{"compound": "WHfS4", "space_group": "C2/m", "method": "r²SCAN+rVV10", "unit cell volume [Å³]": 238.1, "number of atoms in the cell": 12}
{"compound": "Pd8Au2AlIn", "space_group": "P-1", "method": "MACE-MPA-0 (machine-learned potential)", "unit cell volume (12 atoms) [Å³]": 192.4}
{"compound": "copper(II) tantalate", "space_group": "#71", "method": "DFT-r2SCAN", "unit cell volume [Å³]": 425.5, "number of formula units Z": 4, "volume per atom [Å³]": 11.82}
{"compound": "BaCd4La", "space_group": "F-43m", "method": "DFT-PBEsol", "unit cell volume (24 atoms) [Å³]": 640.4}
{"compound": "Mo1 Pt1 Rh1 W1", "space_group": "#47", "method": "DFT-r2SCAN", "unit cell volume [Å³]": 59.48, "number of atoms in the cell": 4}
{"compound": "Al2 Ca2 Cd3 Ga2 Zn1", "space_group": "#5", "method": "DFT-r2SCAN", "unit cell volume [Å³]": 429.4, "number of formula units Z": 2}
{"compound": "RuScAl2O6", "space_group": "R3", "method": "DFT-PBEsol", "unit cell volume (hexagonal axes) [Å³]": 292.2, "number of formula units Z": 3}
{"compound": "Ga1 La1 Se2", "space_group": "#6", "method": "r²SCAN+rVV10", "unit cell volume (4 atoms) [Å³]": 98.36, "volume per atom [Å³]": 24.59}
{"compound": "Hf1 Mo1 Zr1", "space_group": "#107", "method": "r²SCAN-L", "unit cell volume [Å³]": 120.8, "number of atoms in the cell": 6, "volume per atom [Å³]": 20.14}
{"compound": "C4 Cs2 Cu1 Ir1 Rb2", "space_group": "#156", "method": "DFT-PBEsol", "unit cell volume [Å³]": 266.8, "number of formula units Z": 1, "volume per atom [Å³]": 26.68}
{"compound": "H1 In1 Si1 Sr1", "space_group": "#156", "method": "DFT-PBEsol", "unit cell volume (4 atoms) [Å³]": 81.76}
{"compound": "K2 Ni1 S2", "space_group": "#71", "method": "DFT-r2SCAN", "unit cell volume (10 atoms) [Å³]": 226.4}
{"compound": "A15 Ti3Ir", "method": "rev-vdW-DF2", "unit cell volume (8 atoms) [Å³]": 123.6}
{"compound": "ordered Ge0.5Sn0.5O2", "space_group": "#47", "method": "DFT-PBE", "unit cell volume (12 atoms) [Å³]": 134.9}
{"compound": "B1 N2 Sb1", "space_group": "#164", "method": "rev-vdW-DF2", "unit cell volume [Å³]": 112.3, "number of formula units Z": 2}
{"compound": "Ge2 La3 Pd4", "space_group": "#12", "method": "DFT-r2SCAN", "unit cell volume (18 atoms) [Å³]": 412.7}
{"compound": "As1 Br2 Cl4 Na1 Rb2", "space_group": "#139", "method": "PET-MAD-S 1.6 (machine-learned potential)", "unit cell volume [Å³]": 594.6, "number of atoms in the cell": 20}
{"compound": "Bi2 Mg1 O6 Sn1", "space_group": "#123", "method": "MACE-MPA-0 (machine-learned potential)", "unit cell volume [Å³]": 129.4, "number of atoms in the cell": 10, "volume per atom [Å³]": 12.94}
{"compound": "Al2 Eu1 Si2", "space_group": "#164", "method": "PET-OMat-S (machine-learned potential)", "unit cell volume [Å³]": 107.4, "number of atoms in the cell": 5}
{"compound": "AuCu", "space_group": "I41/amd", "method": "BLYP", "unit cell volume [Å³]": 130.0, "number of atoms in the cell": 8}
{"compound": "Cd1 Cu2 Nd2", "space_group": "#127", "method": "DFT-r2SCAN", "unit cell volume [Å³]": 227.4, "number of formula units Z": 2}
{"compound": "CaH2", "space_group": "Fm-3m", "method": "DFT-r2SCAN", "unit cell volume [Å³]": 159.3, "number of formula units Z": 4, "volume per atom [Å³]": 13.28}
{"compound": "NiCu2Al2", "space_group": "C2/c", "method": "DFT-r2SCAN", "unit cell volume [Å³]": 243.8, "number of atoms in the cell": 20}
{"compound": "Ge2 N2 O1", "space_group": "#36", "method": "SevenNet-0 (machine-learned potential)", "unit cell volume [Å³]": 286.1, "number of formula units Z": 4}